First-principles data

| crystal | symmetry | system | method | result |
|---|---|---|---|---|
| As2Ga4InSb3 | I-4m2 | (100) slab, film thickness 6.4 Å | HSE06 | surface electron affinity 4.49 eV |
| Ba3InO | Pm-3m | ε_biax = +1% in the (001) plane | PBEsol | mean density of states in a window of roughly ±0.2 eV centred on EF 0.941 states/eV per atom; polarization-averaged intraband plasma energy 3.277 eV; Drude ħω_p (ab-plane component) 3.262 eV; Drude plasma energy ħω_p along the c axis 3.308 eV; ρ × λ (directional average) 16.28 10⁻¹⁶ Ω m²; basal-plane ρλ 16.39 10⁻¹⁶ Ω m² |
| CdCl2-type I2Ni | R-3m | - | r2SCAN+U+rVV10 | absolute value of the spin moment μS at the Ni site (SOC included) 1.51 μB; absolute value of the spin moment μS at the I site (SOC included) 0.15 μB |
| C13H17BrClNO2 | P21 | - | r2SCAN+rVV10 | conduction-band effective mass at 14° from the c axis 2.4 m_0; electron effective mass along b 3.8 m_0; effective electron mass at 14° to the a* axis 7.1 m_0 |
| NaCuC2 | P4/mmm | at 300 K | r2SCAN | frequency at 90% cumulative lattice thermal conductivity 268 cm⁻¹ |
| Co6FeMn5 | Cmmm | - | r2SCAN | cell parameter a 4.021 angstrom; b lattice parameter 12.05 angstrom; c-axis length 5.681 angstrom; density 8.252 g cm⁻³; mean distance to the closest neighbouring atom 2.451 angstrom |
| P-3m1 Ge2Sb2Te5(0001) on Pnma GeS(100) | - | - | r2SCAN+rVV10 with HSE06 band edges | valence band offset ΔEv (positive if lower in the substrate) 0.355 eV; conduction band offset ΔEc (positive if lower in the substrate) -1.00 eV |
| AsTe3Ti3 | P63/m | - | r2SCAN+rVV10 | saturation magnetisation μ_0M_s 0.069 T; DOS spin polarization at EF -24 % |
| TiGaAl2 | I4/mmm | - | r2SCAN | ρ × λ (worst axis) 15.6 ×10⁻¹⁶ Ω m² |
| Ir3NiTi4 | I4/mmm | - | r2SCAN | partial DOS of Ti 3d states at EF per eV and Ti atom 1.34; partial DOS of Ni 3d states at EF per eV and Ni atom 0.82; partial DOS of Ir 5d states at EF per eV and Ir atom 0.46 |
| La5P4Te | Immm | - | r2SCAN+rVV10 | unscreened intraband plasma energy 2.80 eV; lowest principal unscreened plasma frequency 2.36 eV; ħω of the lowest plasmon 0.95 eV; interband absorption onset energy 1.44 eV; photon-energy span of the clear window above the plasmon 0.49 eV; total solar absorptance of an opaque surface 67 % |
| CsKNa2Te2 | P4mm | +1.2% biaxial strain in the (110) plane | HSE06 | cell parameter a 5.216 angstrom; c-axis length 8.578 angstrom; density 3.368 g cm⁻³; mean distance to the closest neighbouring atom 3.375 angstrom; minimum first-shell distance around K 3.813 angstrom; longest K bond length in the first coordination shell 3.903 angstrom |